First-principles data

RbVCl6 (space group R-3) by r2SCAN -> clamped-ion dielectric permittivity ε(∞) 5.27